[DFT-r2SCAN] Ra2GdBiO6 (space group P63mc) (remark: the magnetic order is undecided): total magnetic moment = 7.0 μB per formula unit
[DFT-PBEsol] cubic La₄AsP₃ (space group Pm3̄m): total magnetic moment = 0.00 μB per formula unit
[DFT-r2SCAN] orthorhombic Fe₅Ge (space group Cmmm): total magnetic moment = 13.11 μB per formula unit
[DFT-r2SCAN] orthorhombic perovskite gadolinium orthogallate: total magnetic moment = 0.00 μB per formula unit
[mBEEF] tetragonal Ga₂Ni₃IrMn₂ (space group P4̄m2): total magnetic moment = 9.23 μB per formula unit
[r²SCAN+rVV10] orthorhombic GaCdSbS (space group Pca2₁): total magnetic moment = 0.00 μB per formula unit
[DFT-r2SCAN] cubic Co₂₄Fe₇As (space group Pm3̄m): total magnetic moment = 61.95 μB per formula unit
[DFT-r2SCAN] cubic AuLiGe (space group F4̄3m): total magnetic moment = 0.00 μB per formula unit